{"formula": "ScNbMoGa", "sg": "P4mm", "case": "+1% biaxial strain in the (110) plane", "xc": "DFT-HSE06", "density of electronic states g(E) within roughly 0.2 eV on either side of the Fermi level [states/eV per atom]": 0.494, "average vF [10⁵ m/s]": 4.268, "strain energy [meV/atom]": 1.368, "average in-plane stress (tensile positive) [GPa]": 1.313}
{"formula": "ScPt4", "sg": "Imma, #74", "xc": "DFT-r2SCAN", "Re εr at 633 nm wavelength": -6.4, "imaginary part of the dielectric function at 633 nm": 29}
{"formula": "a-As0.29Te0.18Se0.53", "xc": "r2SCAN+rVV10", "remark": "a learned potential made the glass; this method failed its lab check; its conductivities tend to be low", "Allen-Feldman thermal conductivity at 100 K [W/(m K)]": 0.132, "Allen-Feldman thermal conductivity at 150 K [W/(m K)]": 0.139, "Allen-Feldman thermal conductivity at 200 K [W/(m K)]": 0.141, "Allen-Feldman thermal conductivity at 250 K [W/(m K)]": 0.143, "Allen-Feldman thermal conductivity at 400 K [W/(m K)]": 0.144, "Allen-Feldman thermal conductivity at 500 K [W/(m K)]": 0.145}
{"formula": "CsIrS2", "sg": "P63/mmc", "case": "Sb substituting for S, 1 in 16", "xc": "r2SCAN+D3(BJ)", "remark": "doubtful: the moment doesn't fit the electron count, so bands are partly filled on this k-mesh", "calculated widest gap in the density of states around EF [eV]": 1.052, "calculated energy gap between occupied and unoccupied states [eV]": 0.000}